First-principles data

r2SCAN run on La2ZrO5 (space group Pnma) finished: high-frequency dielectric constant = 4.25, ionic part of the relative permittivity = 20.4, real part of the refractive index = 2.06, refractive index anisotropy (Δn) = 0.025, reflectance in the transparent region below the gap = 0.120, electronic polarizability volume = 15.5 Å³ per formula unit
r2SCAN run on orthorhombic SrCaCuO3 (space group Imm2) finished: mean-field critical temperature = 469 K, paramagnetic Curie temperature θp = -355 K, energy width of the spin-wave spectrum = 475 meV, maximum spin-wave velocity = 280 km s⁻¹
r2SCAN run on rhombohedral Y3Ag3SbS8 (space group R-3m) finished: interband contribution to ε2 at 0.5 eV = 0.27, interband contribution to ε2 at 0.75 eV = 1.1, interband contribution to ε2 at 1 eV = 1.1, interband contribution to ε2 at 1.25 eV = 0.35, interband contribution to ε2 at 1.5 eV = 0.17, interband contribution to ε2 at 2 eV = 0.36
r²SCAN+U run on monoclinic FeSeO4·H2O (space group C2/c) finished: E above hull = 40 meV/atom, volumetric mass density = 3.63 g/cm³